When CaOsBeH6 (space group P3m1) is calculated with PBE, the average volume per atom is 11.0 Å³/atom. When antiperovskite Mg3AsN is calculated with HSE06, the average volume per atom is 14.9 Å³/atom. We ran PBEsol on In5Al3P3Sb5 (space group Pm) and found that its average volume per atom is 28.8 Å³/atom. When SmLuO3 (space group Pnma) is calculated with PBE, the average volume per atom is 13.2 Å³/atom. We ran r2SCAN on KLaMg2Pb2 (space group P4/nmm) (non-spin-polarized) and found that its average volume per atom is 31.6 Å³/atom. When B2SO6 (space group Ibam) is calculated with r2SCAN+rVV10, the average volume per atom is 9.5 Å³/atom. We ran PBEsol on Na3Si5B3O16 (space group P63) and found that its average volume per atom is 11.1 Å³/atom. When SrCuH (space group Cmcm) is calculated with r2SCAN, the average volume per atom is 19.8 Å³/atom.